compound  symmetry  method  vibrational entropy at 50 K [J/(mol K)]  vibrational entropy at 100 K [J/(mol K)]  vibrational entropy at 200 K [J/(mol K)]  vibrational entropy at 298 K [J/(mol K)]  vibrational entropy at 600 K [J/(mol K)]  vibrational entropy at 1000 K [J/(mol K)]
Li2SrGeS4  No. 121  r²SCAN  18.4  64.8  152.8  219.2  349.6  449.6
Er2Y5Pd2Te2  No. 44  r²SCAN  77  205  375  481  670  810
Ba2NiIrO6  No. 225  r2SCAN+U  17  64  158  234  389  512
SmPd2Ge2  I4/mmm  r²SCAN  28.0  78.0  150.5  197.0  282.5  346.0
RuAl2  I4/mmm  r²SCAN  2.1  12.6  40.8  64.5  112.5  150.0
Ag2ZnSiO4  No. 7  r²SCAN  35.2  82.4  156.0  212.8  331.2  428.0
calcium tellurite (CaTeO3)  No. 4  r²SCAN  13.0  39.0  86.0  122.5  198.5  259.5
yttrium niobate (YNbO4)  No. 13  r²SCAN  4.8  23.4  69.0  109.8  198.6  271.2
Mn3Ir  No. 194  r²SCAN  10.8  40.4  93.2  129.6  196.8  247.2
thallium bismuth selenide (TlBiSe2)  No. 166  r2SCAN+rVV10  46.8  99.2  163.2  202.0  271.2  322.0
Ag2HgSiSe3S  No. 8  r2SCAN+rVV10  85.6  162.4  269.6  341.6  476.0  576.8
KNaZnP2O7  No. 14  r²SCAN  25  78  172  247  413  552